r²SCAN predicts that Rh2ZnSn (P4/mmm) has a field gradient Vzz (Rh) of -4.10 ×10²¹ V/m², a field gradient's asymmetry (Rh) of 0.56, a field gradient Vzz (Zn) of -2.26 ×10²¹ V/m², a field gradient's asymmetry (Zn) of 0.00, a quadrupole coupling size (Zn) of 6.66 MHz and a highest NQR line (Zn) of 2.00 MHz.
HSE gives TaHSe (P-3m1) a calculated band gap of 0.0 eV.
r2SCAN+U gives Li2CrO2F (P-3m1, trigonal) an electron density of states mass of 13 m_e, an effective density of conduction states at 300 K of 1.2e+21 per cm³, a distance to the next conduction band of its spin of 0.00 eV, a hole mass of 7.0 m_e, a hole density of states mass of 14 m_e and an effective density of valence states at 300 K of 1.3e+21 per cm³.
PBE0 predicts that a missing tin atom in rutile tin dioxide (remark: the host may rearrange around v_Sn(-1); v_Sn can rearrange into a lower defect) has a transition level above valence band (-1/-3) of 2.65 eV.
r²SCAN gives FeRhPtCu (F-43m, cubic) a sizes of spin moments (with spin-orbit coupling, Fe) of 3.39 μB, a sizes of spin moments (with spin-orbit coupling, Rh) of 0.79 μB, a sizes of spin moments (with spin-orbit coupling, Pt) of 0.40 μB and a net spin moment (with spin-orbit coupling) of 4.42 μB per formula unit.
r²SCAN predicts that the (110) surface of Bi3AuO6 (P2/m) (ending in O over O and O) has a filled surface states above valence top of 0.42 eV and a tensile surface stress averaged over directions of 0.1 N/m.
r2SCAN+rVV10 shifted to the HSE06 gap predicts that Na2SrPaS4 (I-4m2, tetragonal) has a refractive index at long wavelengths of 2.14, an electronic permittivity of 4.57, a refractive index at 589 nm of 2.24, a birefringence at long wavelengths of 0.038, a birefringence at 589 nm of 0.074 and an onset of direct absorption at 1 per μm of 2.39 eV.
HSE predicts that BaMg2Ga2N4 (Cm, monoclinic) has a calculated least direct gap of 3.19 eV, a calculated band gap with spin-orbit coupling of 3.16 eV, a density of 5.29 g/cm³ and an energy above competing phases of -20 meV/atom.